We ran PBEsol+DMFT on FeOsRhGe (F-43m) and found that its largest screened d-shell local moment in the paramagnetic phase is 2.738 μB and its largest instantaneous d-shell moment m_inst is 2.906 μB.
We ran r²SCANh on Bi8Ir7O29(BO3) (P1) and found that its mass density is 9.72 g/cm³ and its formation energy with respect to competing phases is 64 meV/atom.
When NbBr4 (C2/m) is calculated with r²SCAN+rVV10, the formation enthalpy is -1.06 eV per atom.
We ran HSE06+BSE on LaAsO3 (R3m) (remark: doubtful) and found that its binding energy E_bind of the lowest momentum-direct exciton is 0.982 eV, its energy of the lowest optically active exciton is 4.535 eV and its refractive index at 589 nm including excitonic effects is 1.956.
We ran HSE12s on TaNb3C3 (R3m) and found that its electronic DOS in a window of about ±0.2 eV centered on the Fermi energy is 0.158 states/eV per atom.
We ran PBEsol+DMFT on LaScRu (P4/nmm) and found that its calculated energy band gap is 0.00 eV.
When WNi8 (I4/mmm) is calculated with HSE, the electronic DOS in a window of about ±0.2 eV centered on the Fermi energy is 0.552 states/eV per atom.
We ran rVV10 on a two-dimensional structure of PtSnNb2S8 (Pm) (1L nanosheet) and found that its work function Φ is 5.92 eV.
When Ta8Ru3Zn (P4/mmm) is calculated with HSE, the formation enthalpy is -0.29 eV per atom.
When Ba4AlNbO8 (P21/c) is calculated with HSE, the calculated minimum direct band gap is 4.50 eV and the bandgap calculated with spin–orbit coupling (SOC) is 4.49 eV.
We ran r²SCAN on K2TlCl3 (Immm) ((100)-plane biaxial strain: +0.5%) and found that its calculated energy band gap is 4.37 eV.
When a chemically disordered alloy of Fe0.5Ni0.5MoO4 (P2/c) is calculated with r²SCAN+U (remark: The cell didn't keep the structure that is given, since the atoms of one kind of site moved 0.09 Å together, so its values are those of a distorted form), the mean Ni–O bond distance in the given structure is 2.07 Å and the mean Fe–O bond distance in the given structure is 2.11 Å.
When C3H3LiMnO6 (P2_13) is calculated with HSE, the calculated minimum direct band gap is 4.90 eV.
When BiTa3S6 (P-62m) (temperature: 300) is calculated with r²SCAN, the four-phonon scattering fraction for heat-carrying modes at 300 K from the Boltzmann transport equation with r2SCAN is 11.5 % and the r2SCAN BTE mean free path Λ_50 at 50% thermal conductivity accumulation at 300 K is 34.2 nm.
We ran r²SCAN on Sr3Al2HfO8 (P-3m1) and found that its Al–O nearest-neighbor distance is 1.69 Å, its Hf–O nearest-neighbor distance is 2.06 Å and its Sr–O nearest-neighbor distance is 2.25 Å.
When Ba2LuUO6 (I4/m) is calculated with r²SCAN+U, the magnetic moment per atom is 0.00 μB/atom.